Computed values

V₃Fe₅ (Im3̄m, #229); r2SCAN meta-GGA; magnetisation: 0.79 T; spin polarisation at Fermi level: 43 %